Computed values

We ran r²SCAN+rVV10 on CaLa₄P₅ (Immm) and found that its plasma frequency is 2.29 eV, its root-mean-square Fermi velocity is 2.75 ×10⁵ m/s, its figure of merit ρ0λ is 28.4 ×10⁻¹⁶ Ω m², its minimum plasma frequency is 1.75 eV, its maximum plasma frequency is 2.74 eV and its ρλ along the most favorable axis is 20.3 ×10⁻¹⁶ Ω m².

When Y2TiIr4Ga3 (P-4m2) is calculated with r2SCAN, the plasma frequency is 3.12 eV, the root-mean-square Fermi velocity is 3.69 ×10⁵ m/s, the figure of merit ρ0λ is 19.3 ×10⁻¹⁶ Ω m², the minimum plasma frequency is 2.25 eV, the maximum plasma frequency is 3.48 eV and the ρλ along the most favorable axis is 15.6 ×10⁻¹⁶ Ω m².

We ran r2SCAN on Sc₂ZrPt₉ (P4/mmm) and found that its plasma frequency is 4.05 eV, its root-mean-square Fermi velocity is 4.32 ×10⁵ m/s, its figure of merit ρ0λ is 15.1 ×10⁻¹⁶ Ω m², its minimum plasma frequency is 3.97 eV, its maximum plasma frequency is 4.09 eV and its ρλ along the most favorable axis is 14.7 ×10⁻¹⁶ Ω m².

We ran r2SCAN on Ta₂Be₃Al (P6₃/mmc) and found that its plasma frequency is 3.22 eV, its root-mean-square Fermi velocity is 2.95 ×10⁵ m/s, its figure of merit ρ0λ is 15.9 ×10⁻¹⁶ Ω m², its minimum plasma frequency is 2.55 eV, its maximum plasma frequency is 4.25 eV and its ρλ along the most favorable axis is 10.3 ×10⁻¹⁶ Ω m².

When La₄Ir₂Sn₃Ge₂ (C2/m) is calculated with r2SCAN, the plasma frequency is 2.65 eV, the root-mean-square Fermi velocity is 3.43 ×10⁵ m/s, the figure of merit ρ0λ is 25.6 ×10⁻¹⁶ Ω m², the minimum plasma frequency is 1.53 eV, the maximum plasma frequency is 3.29 eV and the ρλ along the most favorable axis is 17.5 ×10⁻¹⁶ Ω m².

We ran r2SCAN on LaYIn (P6₃/mmc) and found that its plasma frequency is 2.97 eV, its root-mean-square Fermi velocity is 3.28 ×10⁵ m/s, its figure of merit ρ0λ is 19.6 ×10⁻¹⁶ Ω m², its minimum plasma frequency is 2.70 eV, its maximum plasma frequency is 3.46 eV and its ρλ along the most favorable axis is 14.3 ×10⁻¹⁶ Ω m².

We ran r2SCAN on Mg₂AlTi₃S₈ (R3̄m) and found that its plasma frequency is 0.36 eV, its root-mean-square Fermi velocity is 0.79 ×10⁵ m/s, its figure of merit ρ0λ is 327 ×10⁻¹⁶ Ω m², its minimum plasma frequency is 0.27 eV, its maximum plasma frequency is 0.40 eV and its ρλ along the most favorable axis is 274 ×10⁻¹⁶ Ω m².

We ran r²SCAN+rVV10 on BaSrNi (C2/m) and found that its plasma frequency is 1.13 eV, its root-mean-square Fermi velocity is 1.68 ×10⁵ m/s, its figure of merit ρ0λ is 74.8 ×10⁻¹⁶ Ω m², its minimum plasma frequency is 0.94 eV, its maximum plasma frequency is 1.30 eV and its ρλ along the most favorable axis is 63.8 ×10⁻¹⁶ Ω m².

When YPd14Sn (P4/mmm) is calculated with r2SCAN, the plasma frequency is 3.61 eV, the root-mean-square Fermi velocity is 2.83 ×10⁵ m/s, the figure of merit ρ0λ is 12.4 ×10⁻¹⁶ Ω m², the minimum plasma frequency is 3.17 eV, the maximum plasma frequency is 3.80 eV and the ρλ along the most favorable axis is 11.5 ×10⁻¹⁶ Ω m².

When SrRh₄Zn₈ (I4/mmm) is calculated with r2SCAN, the plasma frequency is 5.04 eV, the root-mean-square Fermi velocity is 6.79 ×10⁵ m/s, the figure of merit ρ0λ is 14.1 ×10⁻¹⁶ Ω m², the minimum plasma frequency is 3.53 eV, the maximum plasma frequency is 5.64 eV and the ρλ along the most favorable axis is 11.5 ×10⁻¹⁶ Ω m².

When Y₂Pt₃Al₉ (C2/c) is calculated with r2SCAN, the plasma frequency is 1.55 eV, the root-mean-square Fermi velocity is 2.56 ×10⁵ m/s, the figure of merit ρ0λ is 57.2 ×10⁻¹⁶ Ω m², the minimum plasma frequency is 1.26 eV, the maximum plasma frequency is 1.88 eV and the ρλ along the most favorable axis is 40.5 ×10⁻¹⁶ Ω m².

When Ba2NiCuSb2 (P-6m2) is calculated with r²SCAN+rVV10, the plasma frequency is 2.82 eV, the root-mean-square Fermi velocity is 3.92 ×10⁵ m/s, the figure of merit ρ0λ is 30.5 ×10⁻¹⁶ Ω m², the minimum plasma frequency is 0.23 eV, the maximum plasma frequency is 3.45 eV and the ρλ along the most favorable axis is 20.5 ×10⁻¹⁶ Ω m².

We ran r2SCAN on Sc₈AsP₃Se₄ (R3̄m) and found that its plasma frequency is 4.03 eV, its root-mean-square Fermi velocity is 5.50 ×10⁵ m/s, its figure of merit ρ0λ is 17.5 ×10⁻¹⁶ Ω m², its minimum plasma frequency is 3.22 eV, its maximum plasma frequency is 4.38 eV and its ρλ along the most favorable axis is 14.9 ×10⁻¹⁶ Ω m².

We ran r2SCAN on NdRhSi₂ (Cmcm) and found that its plasma frequency is 4.93 eV, its root-mean-square Fermi velocity is 6.42 ×10⁵ m/s, its figure of merit ρ0λ is 13.6 ×10⁻¹⁶ Ω m², its minimum plasma frequency is 3.00 eV, its maximum plasma frequency is 6.05 eV and its ρλ along the most favorable axis is 9.17 ×10⁻¹⁶ Ω m².

When EuCo₂Al₉ (P6/mmm) is calculated with r2SCAN, the plasma frequency is 3.20 eV, the root-mean-square Fermi velocity is 6.62 ×10⁵ m/s, the figure of merit ρ0λ is 32.6 ×10⁻¹⁶ Ω m², the minimum plasma frequency is 2.85 eV, the maximum plasma frequency is 3.81 eV and the ρλ along the most favorable axis is 24.3 ×10⁻¹⁶ Ω m².

We ran r2SCAN on Ti6AgSb2 (P-62m) and found that its plasma frequency is 2.38 eV, its root-mean-square Fermi velocity is 2.35 ×10⁵ m/s, its figure of merit ρ0λ is 21.6 ×10⁻¹⁶ Ω m², its minimum plasma frequency is 1.35 eV, its maximum plasma frequency is 3.66 eV and its ρλ along the most favorable axis is 9.68 ×10⁻¹⁶ Ω m².

When LaNiPt₂Al₄ (R3̄m) is calculated with r2SCAN, the plasma frequency is 4.58 eV, the root-mean-square Fermi velocity is 4.99 ×10⁵ m/s, the figure of merit ρ0λ is 13.1 ×10⁻¹⁶ Ω m², the minimum plasma frequency is 3.18 eV, the maximum plasma frequency is 5.14 eV and the ρλ along the most favorable axis is 10.9 ×10⁻¹⁶ Ω m².

When La₂Ir₄PdGe₃ (P4̄m2) is calculated with r2SCAN, the plasma frequency is 2.82 eV, the root-mean-square Fermi velocity is 3.70 ×10⁵ m/s, the figure of merit ρ0λ is 23.6 ×10⁻¹⁶ Ω m², the minimum plasma frequency is 1.61 eV, the maximum plasma frequency is 3.26 eV and the ρλ along the most favorable axis is 17.9 ×10⁻¹⁶ Ω m².

We ran r2SCAN on YCo₂Rh₂B₄ (P4₂mc) and found that its plasma frequency is 1.69 eV, its root-mean-square Fermi velocity is 2.10 ×10⁵ m/s, its figure of merit ρ0λ is 43.1 ×10⁻¹⁶ Ω m², its minimum plasma frequency is 0.94 eV, its maximum plasma frequency is 1.95 eV and its ρλ along the most favorable axis is 34.4 ×10⁻¹⁶ Ω m².

We ran r2SCAN on Yb₅Pb₃ (P6₃/mcm) and found that its plasma frequency is 1.19 eV, its root-mean-square Fermi velocity is 0.89 ×10⁵ m/s, its figure of merit ρ0λ is 42.0 ×10⁻¹⁶ Ω m², its minimum plasma frequency is 1.01 eV, its maximum plasma frequency is 1.50 eV and its ρλ along the most favorable axis is 30.8 ×10⁻¹⁶ Ω m².

We ran r2SCAN on Na₂HgIn₃ (Pmm2) and found that its plasma frequency is 5.37 eV, its root-mean-square Fermi velocity is 9.47 ×10⁵ m/s, its figure of merit ρ0λ is 17.6 ×10⁻¹⁶ Ω m², its minimum plasma frequency is 3.56 eV, its maximum plasma frequency is 7.58 eV and its ρλ along the most favorable axis is 10.2 ×10⁻¹⁶ Ω m².

When La₃IrIn₃Sn₂ (P6̄2m) is calculated with r2SCAN, the plasma frequency is 2.49 eV, the root-mean-square Fermi velocity is 4.94 ×10⁵ m/s, the figure of merit ρ0λ is 39.5 ×10⁻¹⁶ Ω m², the minimum plasma frequency is 2.26 eV, the maximum plasma frequency is 2.91 eV and the ρλ along the most favorable axis is 26.6 ×10⁻¹⁶ Ω m².

When CaRh₂GeSi (I4mm) is calculated with r2SCAN, the plasma frequency is 4.52 eV, the root-mean-square Fermi velocity is 7.03 ×10⁵ m/s, the figure of merit ρ0λ is 17.5 ×10⁻¹⁶ Ω m², the minimum plasma frequency is 4.02 eV, the maximum plasma frequency is 5.37 eV and the ρλ along the most favorable axis is 13.9 ×10⁻¹⁶ Ω m².

When Ta6MoPt (I4/mmm) is calculated with r2SCAN, the plasma frequency is 4.62 eV, the root-mean-square Fermi velocity is 4.93 ×10⁵ m/s, the figure of merit ρ0λ is 13.6 ×10⁻¹⁶ Ω m², the minimum plasma frequency is 3.79 eV, the maximum plasma frequency is 4.99 eV and the ρλ along the most favorable axis is 11.7 ×10⁻¹⁶ Ω m².

We ran r2SCAN on Eu₆ReO₁₂ (R3̄) and found that its plasma frequency is 0.35 eV, its root-mean-square Fermi velocity is 0.30 ×10⁵ m/s, its figure of merit ρ0λ is 125 ×10⁻¹⁶ Ω m², its minimum plasma frequency is 0.20 eV, its maximum plasma frequency is 0.41 eV and its ρλ along the most favorable axis is 94.9 ×10⁻¹⁶ Ω m².

When Cu₈TeS₄ (Cm) is calculated with r2SCAN, the plasma frequency is 2.19 eV, the root-mean-square Fermi velocity is 2.85 ×10⁵ m/s, the figure of merit ρ0λ is 31.4 ×10⁻¹⁶ Ω m², the minimum plasma frequency is 0.67 eV, the maximum plasma frequency is 3.50 eV and the ρλ along the most favorable axis is 12.6 ×10⁻¹⁶ Ω m².

When Pt₂ZnGa₃ (Pmc2₁) is calculated with r2SCAN, the plasma frequency is 4.91 eV, the root-mean-square Fermi velocity is 8.89 ×10⁵ m/s, the figure of merit ρ0λ is 19.3 ×10⁻¹⁶ Ω m², the minimum plasma frequency is 3.78 eV, the maximum plasma frequency is 6.37 eV and the ρλ along the most favorable axis is 12.8 ×10⁻¹⁶ Ω m².

When ScCu₂Ge₂ (I4/mmm) is calculated with r2SCAN, the plasma frequency is 4.34 eV, the root-mean-square Fermi velocity is 7.44 ×10⁵ m/s, the figure of merit ρ0λ is 20.1 ×10⁻¹⁶ Ω m², the minimum plasma frequency is 3.83 eV, the maximum plasma frequency is 4.57 eV and the ρλ along the most favorable axis is 19.2 ×10⁻¹⁶ Ω m².

When Y₃CoAl₃Ge₂ (P6̄2m) is calculated with r2SCAN, the plasma frequency is 2.76 eV, the root-mean-square Fermi velocity is 4.57 ×10⁵ m/s, the figure of merit ρ0λ is 30.5 ×10⁻¹⁶ Ω m², the minimum plasma frequency is 2.56 eV, the maximum plasma frequency is 3.13 eV and the ρλ along the most favorable axis is 23.0 ×10⁻¹⁶ Ω m².

When D019 MgCd3 (P63/mmc) is calculated with r2SCAN, the plasma frequency is 6.60 eV, the root-mean-square Fermi velocity is 11.1 ×10⁵ m/s, the figure of merit ρ0λ is 13.2 ×10⁻¹⁶ Ω m², the minimum plasma frequency is 6.56 eV, the maximum plasma frequency is 6.68 eV and the ρλ along the most favorable axis is 12.8 ×10⁻¹⁶ Ω m².

We ran r2SCAN on LaPt₄Ga (Cmmm) and found that its plasma frequency is 4.24 eV, its root-mean-square Fermi velocity is 6.80 ×10⁵ m/s, its figure of merit ρ0λ is 19.6 ×10⁻¹⁶ Ω m², its minimum plasma frequency is 4.08 eV, its maximum plasma frequency is 4.51 eV and its ρλ along the most favorable axis is 19.1 ×10⁻¹⁶ Ω m².

When Ti₂TaZn₂ (I4/mmm) is calculated with r2SCAN, the plasma frequency is 4.05 eV, the root-mean-square Fermi velocity is 3.92 ×10⁵ m/s, the figure of merit ρ0λ is 13.1 ×10⁻¹⁶ Ω m², the minimum plasma frequency is 2.46 eV, the maximum plasma frequency is 4.64 eV and the ρλ along the most favorable axis is 9.93 ×10⁻¹⁶ Ω m².